DFT results

1. trigonal In3La9C2 in No. 164: DFT (r2SCAN) electrons outside the atoms per formula unit 0.09
2. tetragonal AgCu2Y5 in No. 140: DFT (r2SCAN) electrons outside the atoms per formula unit 0.12
3. orthorhombic GaCu2Ca6 in No. 71: DFT (r2SCAN) electrons outside the atoms per formula unit 0.94
4. Sr5BiAs2 in I4/mcm: r2SCAN+rVV10 electrons outside the atoms per formula unit 0.37
5. rhombohedral Mg8Y3 in No. 166: DFT (r2SCAN) electrons outside the atoms per formula unit 0.65
6. hexagonal Y3Se in No. 187: r2SCAN+rVV10 electrons outside the atoms per formula unit 0.15
7. hexagonal Ca5As3 in No. 193: r2SCAN+rVV10 electrons outside the atoms per formula unit 0.34